DFT results

In3GaO6 (R-3) | r²SCAN+rVV10 | maximum M2 (longitudinal acoustic mode) 2.52 10⁻¹⁵ s³/kg | largest Brillouin scattering figure of merit n⁷p²/ρv 115.1 10⁻⁹ m² s/kg | pressure dependence of the mean index of refraction d⟨n⟩/dP -4.12 10⁻³ per GPa | largest stress-optical coefficient 4.02 per TPa